Formula	Space group	Theory	Result
magnesium zinc nitride Mg$_{5}$ZnN$_{4}$	No. 59	r²SCAN	mean Bader atomic volume of magnesium 5.4 Å³; mean Bader atomic volume of zinc 11.7 Å³; mean Bader atomic volume of nitrogen 20.7 Å³
Mo-Zn-Sn compound MoZnSn$_{4}$	No. 140	r²SCAN	mean Bader atomic volume of molybdenum 18.2 Å³; mean Bader atomic volume of zinc 16.3 Å³; mean Bader atomic volume of tin 24.6 Å³
C$_{32}$H$_{26}$O$_{6}$	No. 2	r2SCAN+rVV10	mean Bader atomic volume of carbon 9.5 Å³; mean Bader atomic volume of hydrogen 6.4 Å³; mean Bader atomic volume of oxygen 15.3 Å³
S$_{3}$SeSn$_{4}$	No. 31	r2SCAN+rVV10	mean Bader atomic volume of tin 26.0 Å³; mean Bader atomic volume of selenium 29.8 Å³; mean Bader atomic volume of sulfur 26.9 Å³
C8H6N6NiZn	C2/c	r2SCAN+rVV10	mean Bader atomic volume of zinc 10.7 Å³; mean Bader atomic volume of nickel 11.1 Å³; mean Bader atomic volume of carbon 10.7 Å³; mean Bader atomic volume of nitrogen 21.0 Å³; mean Bader atomic volume of hydrogen 6.9 Å³
Co-Ir compound Co$_{5}$Ir	No. 59	r²SCAN	mean Bader atomic volume of cobalt 10.6 Å³; mean Bader atomic volume of iridium 16.9 Å³
Rh$_{3}$Sb$_{2}$Te$_{2}$	No. 14	r²SCAN	mean Bader atomic volume of rhodium 18.2 Å³; mean Bader atomic volume of antimony 23.2 Å³; mean Bader atomic volume of tellurium 25.3 Å³
lanthanum nickel ruthenium arsenide La$_{2}$Ni$_{3}$RuAs$_{4}$	No. 115	r²SCAN	mean Bader atomic volume of lanthanum 20.3 Å³; mean Bader atomic volume of nickel 13.2 Å³; mean Bader atomic volume of ruthenium 18.3 Å³; mean Bader atomic volume of arsenic 18.8 Å³
strontium palladium zinc phosphide Sr$_{4}$Pd$_{5}$ZnP$_{6}$	No. 71	r²SCAN	mean Bader atomic volume of strontium 17.3 Å³; mean Bader atomic volume of palladium 20.1 Å³; mean Bader atomic volume of zinc 14.3 Å³; mean Bader atomic volume of phosphorus 20.5 Å³
Ti-V-Ni compound TiV$_{2}$Ni	No. 99	r²SCAN	mean Bader atomic volume of titanium 10.9 Å³; mean Bader atomic volume of vanadium 13.2 Å³; mean Bader atomic volume of nickel 16.4 Å³
niobium gallium carbide Nb$_{10}$Ga$_{6}$C	No. 162	r²SCAN	mean Bader atomic volume of niobium 15.6 Å³; mean Bader atomic volume of gallium 17.6 Å³; mean Bader atomic volume of carbon 11.9 Å³
titanium copper phosphide TiCuP	No. 62	r²SCAN	mean Bader atomic volume of titanium 10.2 Å³; mean Bader atomic volume of copper 11.5 Å³; mean Bader atomic volume of phosphorus 17.5 Å³